Simulation summary

According to r2SCAN, orthorhombic TaNbIrPd (Pmmm) has a quadrupole coupling size (Ta) of 369 MHz and a field gradient Vzz (Nb) of -1.97 ×10²¹ V/m².
At the r2SCAN level, tetragonal VCrCo (P4/nmm) shows a quadrupole coupling size (Cr) of 0.853 MHz, a highest NQR line (Cr) of 0.426 MHz, a field gradient Vzz (Co) of -2.13 ×10²¹ V/m², a field gradient's asymmetry (Co) of 0.00, a quadrupole coupling size (Co) of 21.6 MHz and a highest NQR line (Co) of 4.62 MHz.
At the r2SCAN level, rhombohedral BaRuF6 (R-3m) shows a quadrupole coupling size (Ru) of 275 MHz, a highest NQR line (Ru) of 79.3 MHz, a field gradient Vzz (F) of 13.5 ×10²¹ V/m² and a field gradient's asymmetry (F) of 0.12.
At the r2SCAN level, tetragonal strontium zincate (SrZnO2) (I-42d) shows a quadrupole coupling size (Zn) of 19.6 MHz, a highest NQR line (Zn) of 5.88 MHz, a field gradient Vzz (O) of 3.52 ×10²¹ V/m², a field gradient's asymmetry (O) of 0.44, a quadrupole coupling size (O) of 2.18 MHz and a highest NQR line (O) of 0.631 MHz.
At the r2SCAN level, tetragonal strontium aluminum tantalate (Sr2AlTaO6) (P4/mmm) shows a quadrupole coupling size (Al) of 1.79 MHz, a highest NQR line (Al) of 0.537 MHz, a field gradient Vzz (Ta) of -10.8 ×10²¹ V/m², a field gradient's asymmetry (Ta) of 0.00, a quadrupole coupling size (Ta) of 826 MHz and a highest NQR line (Ta) of 177 MHz.
At the r2SCAN level, tetragonal BaCu2Si2 (I4/mmm) shows a quadrupole coupling size (Cu) of 1.08 MHz, a highest NQR line (Cu) of 0.539 MHz, a field gradient Vzz (Si) of 2.56 ×10²¹ V/m² and a field gradient's asymmetry (Si) of 0.00.
At the r2SCAN level, cubic La3Co4Al4 (I-43m) shows a quadrupole coupling size (Co) of 17.4 MHz, a highest NQR line (Co) of 3.73 MHz, a field gradient Vzz (Al) of -3.23 ×10²¹ V/m², a field gradient's asymmetry (Al) of 0.05, a quadrupole coupling size (Al) of 11.5 MHz and a highest NQR line (Al) of 3.43 MHz.
At the r2SCAN level, trigonal AuBiAs (P3m1) shows a quadrupole coupling size (As) of 19.6 MHz and a highest NQR line (As) of 9.82 MHz.
At the r2SCAN+U+rVV10 level, rhombohedral NiBr3 (R-3) shows a quadrupole coupling size (Br) of 238 MHz and a highest NQR line (Br) of 129 MHz.
At the r2SCAN level, tetragonal NiZnGe (I4/mmm) shows a quadrupole coupling size (Zn) of 32.9 MHz, a highest NQR line (Zn) of 9.06 MHz, a field gradient Vzz (Ge) of -5.88 ×10²¹ V/m², a field gradient's asymmetry (Ge) of 0.00, a quadrupole coupling size (Ge) of 27.9 MHz and a highest NQR line (Ge) of 4.64 MHz.
According to r2SCAN, orthorhombic La2Rh6GeB (Pmmn) has a quadrupole coupling size (Ge) of 10.6 MHz, a highest NQR line (Ge) of 1.76 MHz, a field gradient Vzz (B) of 0.31 ×10²¹ V/m², a field gradient's asymmetry (B) of 0.60, a quadrupole coupling size (B) of 0.301 MHz and a highest NQR line (B) of 0.159 MHz.
At the r2SCAN level, tetragonal Li2Ti2NiPdGa2 (P-4m2) shows a quadrupole coupling size (Ni) of 0.553 MHz, a highest NQR line (Ni) of 0.276 MHz, a field gradient Vzz (Ga) of -0.51 ×10²¹ V/m², a field gradient's asymmetry (Ga) of 0.05, a quadrupole coupling size (Ga) of 2.10 MHz and a highest NQR line (Ga) of 1.05 MHz.
At the r2SCAN level, MnNi3Ga (C2/c) shows a quadrupole coupling size (Ga) of 1.17 MHz and a highest NQR line (Ga) of 0.601 MHz.
At the r2SCAN level, tetragonal CaZn9Al2 (I4_1/amd) shows a quadrupole coupling size (Al) of 5.15 MHz and a highest NQR line (Al) of 1.44 MHz.
According to r2SCAN, tetragonal La2IrZnC (P4/mmm) has a quadrupole coupling size (Zn) of 9.14 MHz, a highest NQR line (Zn) of 2.74 MHz, a field gradient Vzz (C) of -3.97 ×10²¹ V/m² and a field gradient's asymmetry (C) of 0.00.
According to r2SCAN, orthorhombic K2LiMnP2 (Ibam) has a quadrupole coupling size (Li) of 0.131 MHz, a highest NQR line (Li) of 0.066 MHz, a field gradient Vzz (Mn) of 2.20 ×10²¹ V/m², a field gradient's asymmetry (Mn) of 0.91, a quadrupole coupling size (Mn) of 17.6 MHz and a highest NQR line (Mn) of 4.71 MHz.